Calculated properties

formula & symmetry & case & method & remark & result \\
\hline
Mg$_2$Sc$_3$MnS$_8$ & R$\bar{3}$m, #166 & - & HSE12 & - & maximum local spin moment 4.127 μB \\
Rb3ScSb2Te6 & C2/m & - & DFT-HSE06 & - & calculated electronic band gap 1.71 eV \\
AgAu7In2Sb2 & C2/m & - & DFT-r2SCAN & - & average volume per atom 21.7 A^3/atom \\
fluorite-type PtSn$_2$ & - & - & DFT-r2SCAN & - & average Pt vibrational frequency ω$_{av}$ 87 cm-1; average Sn vibrational frequency ω$_{av}$ 123 cm-1 \\
C$_{10}$H$_{20}$O$_2$ & P2$_1$, #4 & - & r2SCAN+rVV10 & - & shear modulus 5.7 GPa; Young's modulus of elasticity 14.6 GPa; Poisson's ratio σ 0.29; ρ 1.17 g/cm³; incompressibility K 11.4 GPa; universal anisotropic index 0.95 \\
Zr$_2$TaMn & P4mm, #99 & - & DFT-r2SCAN & - & net magnetization 0.00 μB/atom \\
InAs7O12 & P1 & - & HSE06+D3(BJ) & doubtful & hole effective mass (harmonic mean over directions) 2.471 m_e \\
Nd$_2$HgO$_4$ & C2/m, #12 & n-type carriers & r2SCAN + spin-orbit coupling & - & peak relaxation-time-normalized power factor at room temperature 5.1 ×10¹⁰ W/(m K² s); peak relaxation-time-normalized power factor at 600 K 11 ×10¹⁰ W/(m K² s); peak relaxation-time-normalized power factor at 900 K 14 ×10¹⁰ W/(m K² s) \\